Simulation summary

According to r2SCAN+U, BaFe(BO3)2 (P-1) has a C44 of 31.3 GPa, a C55 of 30.6 GPa, a C66 of 68.0 GPa, a C14 of -17.2 GPa, a C15 of 20.8 GPa and a C16 of -12.5 GPa.

According to r2SCAN, Zn2ScSbO6 (R3) has a C11 of 326 GPa, a C12 of 151 GPa, a C13 of 122 GPa, a C33 of 269 GPa, a C44 of 80.2 GPa and a C14 of -3.7 GPa.

According to r2SCAN, silver copper indium sulfide (Ag2CuInS4) (I-4) has a C11 of 77.7 GPa, a C12 of 68.8 GPa, a C13 of 63.2 GPa, a C33 of 69.9 GPa, a C44 of 16.9 GPa and a C66 of 24.9 GPa.

At the r2SCAN+U level, iron platinum oxide (Fe2PtO6) (Pnnm) shows a C44 of 89.6 GPa, a C55 of 71.5 GPa and a C66 of 67.1 GPa.

At the r2SCAN level, CuSi2P3 (Imm2) shows a C44 of 84.8 GPa, a C55 of 79.3 GPa and a C66 of 41.2 GPa.

At the r2SCAN level, intermetallic NiGa4 (Im-3m) shows a C11 of 145 GPa, a C12 of 63.6 GPa and a C44 of 42.8 GPa.

At the r2SCAN level, Ti3N2S (P63/mmc) shows a C11 of 407 GPa, a C12 of 98.2 GPa, a C13 of 150 GPa, a C33 of 426 GPa and a C44 of 180 GPa.

According to r2SCAN, intermetallic Mg5Au2 (Ibam) has a C11 of 104 GPa, a C12 of 58.1 GPa, a C13 of 49.7 GPa, a C22 of 98.0 GPa, a C23 of 37.3 GPa and a C33 of 104 GPa.

According to r2SCAN, cerium copper tin sulfide (Ce3CuSnS7) (P63) has a C11 of 107 GPa, a C12 of 33.1 GPa, a C13 of 47.8 GPa, a C33 of 50.9 GPa and a C44 of 33.0 GPa.

At the r2SCAN+rVV10 level, AgGaIBr3 (P1) shows a C24 of -1.6 GPa, a C25 of 1.1 GPa, a C26 of 1.4 GPa, a C34 of -0.8 GPa, a C35 of 1.4 GPa and a C36 of 0.5 GPa.

According to r2SCAN, Mg6Pt (Cmcm) has a C11 of 103 GPa, a C12 of 29.7 GPa, a C13 of 36.4 GPa, a C22 of 91.1 GPa, a C23 of 43.7 GPa and a C33 of 90.0 GPa.

At the r2SCAN level, intermetallic VRu2Ir (P1) shows a C44 of 158 GPa, a C55 of 152 GPa, a C66 of 191 GPa, a C14 of 2.1 GPa, a C15 of 15.4 GPa and a C16 of -25.0 GPa.

At the r2SCAN level, intermetallic Hf3FeRh2 (P4/mmm) shows a C11 of 234 GPa, a C12 of 159 GPa, a C13 of 128 GPa, a C33 of 255 GPa, a C44 of 58.2 GPa and a C66 of 63.0 GPa.

At the r2SCAN+U level, ScV(PO4)2 (C2/m) shows a C11 of 156 GPa, a C12 of 80.6 GPa, a C13 of 50.4 GPa, a C22 of 300 GPa, a C23 of 94.0 GPa and a C33 of 159 GPa.

According to r2SCAN, CsLi(NH2)2 (P6222) has a C11 of 29.3 GPa, a C12 of 13.6 GPa, a C13 of 12.7 GPa, a C33 of 53.0 GPa and a C44 of 8.6 GPa.

According to r2SCAN+rVV10, CaB3O3(OH)5·H2O (P-1) has a C11 of 97.2 GPa, a C12 of 29.3 GPa, a C13 of 27.8 GPa, a C22 of 75.9 GPa, a C23 of 19.7 GPa and a C33 of 65.1 GPa.

According to r2SCAN, Sr4GaTaO8 (Cmmm) has a C44 of 68.5 GPa, a C55 of 78.1 GPa and a C66 of 69.7 GPa.

At the r2SCAN+U level, Mn2OF3 (Imma) shows a C44 of 17.5 GPa, a C55 of 35.8 GPa and a C66 of 53.6 GPa.

At the r2SCAN+rVV10 level, GeTe (Pmmn) shows a C44 of 22.3 GPa, a C55 of 40.8 GPa and a C66 of 28.6 GPa.

At the r2SCAN+rVV10 level, cobalt gold telluride (CoAuTe4) (P2/m) shows a C46 of 11.2 GPa.

According to r2SCAN, Ca5AuGa2 (I4/mcm) has a C11 of 39.9 GPa, a C12 of 38.2 GPa, a C13 of 32.5 GPa, a C33 of 38.5 GPa, a C44 of 14.4 GPa and a C66 of 23.5 GPa.

At the r2SCAN+rVV10 level, C8H8O2 (P-1) shows a C45 of -10.1 GPa, a C46 of 5.8 GPa and a C56 of -2.5 GPa.

At the r2SCAN level, intermetallic ScNb2 (I4/mmm) shows a C11 of 177 GPa, a C12 of 76.2 GPa, a C13 of 69.1 GPa, a C33 of 156 GPa, a C44 of 16.1 GPa and a C66 of 63.2 GPa.

At the r2SCAN level, Nb2MnRh3 (Cmmm) shows a C44 of 105 GPa, a C55 of 106 GPa and a C66 of 121 GPa.

According to r2SCAN+U+rVV10, barium cobalt chloride (Ba2CoCl6) (P21/c) has a C46 of 1.2 GPa.

According to r2SCAN+rVV10, intermetallic Ba3AlBi3 (Cmce) has a C11 of 61.8 GPa, a C12 of 16.5 GPa, a C13 of 12.4 GPa, a C22 of 60.9 GPa, a C23 of 16.6 GPa and a C33 of 67.6 GPa.

According to r2SCAN+rVV10, C7H7ClCuNO2 (P21/c) has a C46 of -6.1 GPa.

At the r2SCAN+rVV10 level, C16H11AgF2N3O2P (P-1) shows a C45 of 10.8 GPa, a C46 of -2.6 GPa and a C56 of -3.8 GPa.

At the r2SCAN level, intermetallic Ti5FeIr4 (P4/mmm) shows a C11 of 357 GPa, a C12 of 107 GPa, a C13 of 161 GPa, a C33 of 337 GPa, a C44 of 80.2 GPa and a C66 of 77.2 GPa.

According to r2SCAN, cobalt manganese titanium sulfide (CoMn2Ti2S8) (C2/m) has a C44 of 47.1 GPa, a C55 of 24.8 GPa, a C66 of 33.7 GPa, a C15 of -1.9 GPa, a C25 of -4.5 GPa and a C35 of 4.0 GPa.

According to r2SCAN+U, calcium cobalt oxide (Ca5CoO6) (C2/m) has a C44 of 70.4 GPa, a C55 of 77.6 GPa, a C66 of 74.7 GPa, a C15 of -0.4 GPa, a C25 of -3.4 GPa and a C35 of 0.9 GPa.

According to r2SCAN, ScZr2AlN (P4/mmm) has a C11 of 209 GPa, a C12 of 143 GPa, a C13 of 83.1 GPa, a C33 of 228 GPa, a C44 of 79.1 GPa and a C66 of 27.4 GPa.